{"compound": "Al2SiTe", "space_group": "I-42d", "system": "(100) surface", "method": "r²SCAN", "surface energy [J/m2]": 0.80}
{"compound": "Ta9Ni2S6", "space_group": "P-62m, No. 189", "system": "dilute Mn impurity", "method": "r²SCAN", "remark": "it replaces Ni; with a chemical potential of -0.58 eV for the replaced atom", "heat of solution from its element [eV]": 0.28}
{"compound": "Pm-3m VTc(100) on P42/mcm AgTaF6(001)", "method": "r2SCAN+rVV10", "remark": "this method failed a lab check: work of separation", "work of separation [J/m²]": 1.80}
{"compound": "Ni3Pd2Fe3Mn2", "space_group": "P4/mmm, No. 123", "method": "PBEsol+DMFT", "largest lasting moment of a d shell in the paramagnet [μB]": 3.539, "largest instantaneous moment of a d shell [μB]": 3.695}
{"compound": "BaSrAg2Se2F2", "space_group": "P4mm", "method": "r²SCAN", "bulk over shear modulus": 2.16, "longitudinal sound speed [km/s]": 3.81, "transverse sound speed [km/s]": 2.04, "mean sound speed [km/s]": 2.28, "Debye temperature [K]": 245, "minimum lattice thermal conductivity [W/(m K)]": 0.57}
{"compound": "wulfenite (MoPbO4)", "method": "r²SCAN", "nearest neighbours (Mo–O) [Å]": 1.78, "nearest neighbours (Pb–O) [Å]": 2.61}
{"compound": "SnY2CaC", "space_group": "P4/mmm, No. 123", "method": "r²SCAN", "unscreened plasma energy of free electrons [eV]": 1.57, "least unscreened plasma energy over polarisations [eV]": 1.49, "lowest plasmon [eV]": 12.90, "sunlight absorbed by an opaque piece [%]": 58, "daylight through a 10 nm film [%]": 33, "width of hyperbolic range [eV]": 0.00}
{"compound": "PdCo3Pt", "space_group": "Imm2, No. 44", "system": "on the lattice of FeCo3Pd", "method": "GGA-PBEsol", "net magnetic moment [μB/atom]": 1.16}